formula	space group	functional	result
AlV₂	Fmmm	HSE06	unit-cell volume (Z = 4) 163.9 Å³
NiHfGe₂	P4/nmm	r2SCAN	unit cell volume 126.2 Å³; number of atoms in the cell 8
Al₁₂Cr	Im3̄	SevenNet-l3i5 (machine-learned potential)	cell volume 420.3 Å³; number of atoms in the cell 26
Ga7As3PSb3	P1	PBE	cell volume (14 atoms) 360.1 Å³; volume per atom 25.72 Å³